[DFT-r2SCAN] beta-TiFeH (Pmma): elastic tensor component C11 = 227 GPa, elastic tensor component C12 = 64.9 GPa, elastic tensor component C13 = 86.5 GPa, elastic tensor component C22 = 279 GPa, elastic tensor component C23 = 67.7 GPa, elastic tensor component C33 = 262 GPa